Calculated properties

Q: What does r²SCAN give for CaCdAlSiAs (P3m1)?
A: The magnetic moment is 0.00 μB/formula unit.

Q: What does HSE06+D3 give for rhombohedral AlLuTe₃ (R3m, #160)?
A: The magnetic moment per formula unit is 0.00 μB.

Q: What does r²SCAN give for cubic Co₆Sc₃Si₂ (Im3̄m, #229)?
A: The net moment per formula unit is 6.55 μB.

Task: estimate the r²SCAN+rVV10 result for monoclinic SbSe₃ (P2₁, #4).
Answer: magnetic moment 0.00 μB/formula unit

Task: estimate the r²SCAN+rVV10 result for 6H-Ta₂SrBa₃O₉.
Answer: total magnetic moment per formula unit 0.00 μB

Q: What does vdW-DF3-opt2 give for rhombohedral CdNaCl₃ (R3̄m, #166)?
A: The net magnetic moment is 0.00 μB per formula unit.

Q: What does r²SCAN give for K2NaCuF6 (Fm-3m) (remark: not the ground state)?
A: The net moment is 2.0 μB/formula unit.

Q: What does r²SCAN give for monoclinic Zn₂CdMg₂S₅ (Cm, #8)?
A: The total spin moment per formula unit is 0.00 μB.

Q: What does r²SCAN give for rhombohedral Mn₃Mo₄Er₂B₆ (R3̄m, #166) (remark: 4f moments left out)?
A: The net moment is 0.00 μB/formula unit.

Task: estimate the r²SCAN result for NaHfZr2N4 (Cmmm).
Answer: total spin moment 0.00 μB/formula unit

Q: What does r²SCAN-L give for TiAlO3 (R-3) (remark: other calculations of this phase find no net moment)?
A: The total spin moment is 1.0 μB per formula unit.

Q: What does r²SCAN give for Sn7Ge3 (C2/m)?
A: The total magnetic moment is 0.00 μB per formula unit.

Q: What does PBE+U give for orthorhombic W₂GdLaN₆ (Amm2, #38) (remark: another spin order may be lower)?
A: The total spin moment is 7.0 μB per formula unit.

Q: What does r²SCAN give for SrCu2SbF8 (P-1) (remark: another spin order may be lower)?
A: The magnetic moment is 1.00 μB/formula unit.

Q: What does PBE give for LaMn2C (P6222) (remark: another spin order may be lower)?
A: The net magnetic moment is 4.88 μB per formula unit.

Q: What does r²SCAN+U+rVV10 give for 2H-CuYO₂ (P6₃/mmc, #194)?
A: The magnetic moment is 0.00 μB/formula unit.

Q: What does r²SCAN give for orthorhombic MgSeO₄ (Pnma, #62)?
A: The magnetic moment is 0.00 μB/formula unit.

Q: What does r²SCAN give for cubic ZnBe₅ (F4̄3m, #216)?
A: The total magnetic moment per formula unit is 0.00 μB.

Q: What does r²SCAN+U give for triclinic SrCaFeP₂O₈ (P1̄, #2)?
A: The total spin moment is 0.00 μB per formula unit.

Q: What does r²SCAN give for BaHf(PO4)2 (C2/m)?
A: The total spin moment is 0.00 μB per formula unit.

Task: estimate the r²SCAN+U+rVV10 result for orthorhombic CoCuTl₂Cl₆ (Cmc2₁, #36).
Answer: magnetic moment 2.0 μB per formula unit

Task: estimate the r²SCAN+rVV10 result for Ba12In3O4 (Im-3).
Answer: total magnetic moment 0.00 μB per formula unit

Q: What does r²SCANh give for monoclinic V₇Ta₈PaO₄₀ (Cm, #8)?
A: The net moment per formula unit is 0.00 μB.

Task: estimate the r²SCAN result for rhombohedral TlCsF₃ (R3̄, #148).
Answer: magnetic moment 0.00 μB per formula unit

Q: What does PBEsol give for V2SiO5 (I41/amd) (remark: other calculations of this phase find no net moment)?
A: The M_tot per f.u. is 3.43 μB.

Q: What does PBE give for C15 Co₂Ta (Fd3̄m, #227)?
A: The M_tot per f.u. is 0.67 μB.

Q: What does r²SCAN give for tetragonal Rh₂ScGe (I4/mmm, #139)?
A: The total magnetic moment is 0.00 μB/formula unit.

Task: estimate the r²SCANh result for triclinic Zn₁₂PbSi₅O₂₄ (P1, #1).
Answer: magnetic moment per formula unit 0.00 μB

Q: What does r²SCAN+rVV10 give for cubic La₂Ba₂Sb₃ (I2₁3, #199)?
A: The net magnetic moment is 0.94 μB per formula unit.

Q: What does r²SCAN give for rhombohedral CaTiB₂O₆ (R3̄, #148)?
A: The magnetic moment is 0.00 μB per formula unit.

Q: What does r²SCAN give for monoclinic BiInBa₄ (C2/c, #15)?
A: The total magnetic moment is 0.87 μB/formula unit.

Task: estimate the rev-vdW-DF2 result for Mn2Mo3O8 (P63mc).
Answer: M_tot per f.u. 0.00 μB